DFT results

Calculations on Ag2Ti2VO6(PO4) [P21] with Boltzmann equation in r²SCAN+rVV10 yield a share of the lattice thermal conductivity that is tunnelling between modes in r2SCAN with dispersion forces at 300 K of 44 %, a ratio of the best direction's lattice thermal conductivity to the worst's at 300 K by the Boltzmann equation in r2SCAN of 1.14, a lattice thermal conductivity in its worst direction at 300 K by the Boltzmann equation in r2SCAN of 1.56 W/(m K), a mean width of the phonons, as a share of their frequency, in r2SCAN with dispersion forces at 300 K of 4.7 % and a mean lattice thermal conductivity at 300 K by the Boltzmann equation in r2SCAN of 1.64 W/(m K).